First-principles data

Within r²SCAN, Rb₂PtRh₂S₄ in Fmmm is found to have a unit cell volume of 874.8 Å³, a number of atoms in the cell of 36 and a volume per atom of 24.30 Å³.
LuCo6Sn6 in P6/mmm was studied in PBE, where its unit cell volume (Z = 1) equals 213.5 Å³ and its volume per atom equals 16.42 Å³.
Within r²SCAN, Mn5NiCo4 in P4/mmm is found to have a unit cell volume of 116.6 Å³ and a number of atoms in the cell of 10.
SnO₂ in P3₂21 was studied in r²SCAN, where its unit cell volume equals 150.6 Å³, its number of formula units Z equals 3 and its volume per atom equals 16.73 Å³.
Tl₃Al₂GaSe₄Te₂ in Cm was studied in PET-OMAD-S+D3(BJ) (machine-learned potential), where its unit cell volume equals 662.4 Å³, its number of atoms in the cell equals 24 and its volume per atom equals 27.60 Å³.
ordered Cs₃AuI₁.₅Br₀.₅ in C2 was studied in r²SCAN, where its unit cell volume equals 1292 Å³ and its number of atoms in the cell equals 24.
Within PBE0, Ca₂₄Mg₇PdO₃₂ in C2/m is found to have a unit cell volume (Z = 2) of 1632 Å³.
KBaBi in P6₃/mmc was studied in r2SCAN+rVV10, where its unit cell volume (Z = 2) equals 239.9 Å³.
Within MS2, zinc-blende SnC is found to have a unit cell volume of 128.0 Å³ and a number of formula units Z of 4.
Rb4SSe in R-3m was studied in PBEsol, where its unit cell volume (hexagonal axes) equals 715.1 Å³ and its number of formula units Z equals 3.
Within MACE-MPA-0+D3(BJ) (machine-learned potential), trigonal Cs3Bi2Cl9 in P-3m1 is found to have a unit cell volume (Z = 1) of 482.8 Å³.
Co₃Ag in Pmmn was studied in EAM (force field), where its unit cell volume equals 102.3 Å³, its number of formula units Z equals 2 and its volume per atom equals 12.79 Å³.
Within r2SCAN+rVV10, CeCl₃F in C2/m is found to have a unit cell volume of 459.4 Å³ and a number of atoms in the cell of 20.
Within r²SCAN, Ca₃MnN₃ in P6₃/m is found to have a unit cell volume of 222.3 Å³ and a number of atoms in the cell of 14.
IrRu₆ in R3̄m was studied in r²SCAN, where its unit cell volume (hexagonal axes, Z = 3) equals 286.5 Å³.
Within r2SCAN+rVV10, VRh₇ in Fm3̄m is found to have a unit cell volume (32 atoms) of 430.5 Å³.
wurtzite CdS in P63mc was studied in LDA, where its unit cell volume (4 atoms) equals 97.72 Å³.
Lu₄Sn₃PbO₁₄ in R3̄m was studied in r²SCAN, where its unit cell volume (hexagonal axes) equals 840.8 Å³ and its number of atoms in the cell equals 66.
NiRuSbO₆ in P3̄1c was studied in r2SCAN+U, where its unit cell volume (Z = 2) equals 198.7 Å³.
TiZrO in P3m1 was studied in BEEF-vdW, where its unit cell volume equals 43.24 Å³ and its number of formula units Z equals 1.
Within PBE, Mg₂Dy₃CrS₈ in R3̄m is found to have a unit cell volume (hexagonal axes, 42 atoms) of 981.1 Å³.
Within PBE, MgGa2Sb2 in R-3m is found to have a unit cell volume (hexagonal axes) of 404.2 Å³ and a number of formula units Z of 3.
BaSn in P2₁2₁2₁ was studied in PBE, where its unit cell volume equals 628.8 Å³ and its number of atoms in the cell equals 16.
Within r²SCAN, ZnAlGaSe₄ in Imma is found to have a unit cell volume of 602.0 Å³, a number of formula units Z of 4 and a volume per atom of 21.50 Å³.